DFT results

Crystal  Space group  Theory  Colour CIELAB (L*)  Colour CIELAB (a*)  Colour CIELAB (b*)  Colour CIELAB (C*)
Ni₂CuAl₂  C2/c  r2SCAN meta-GGA  77  4  11  12
Ti8PtCu3  P4/mmm  r2SCAN meta-GGA  83  -3  5  6
Pd₃InSn₂  P2₁/m  r2SCAN meta-GGA  79  4  -2  4
Y4CNS2  P2/m  r2SCAN meta-GGA  56  -4  0.00  4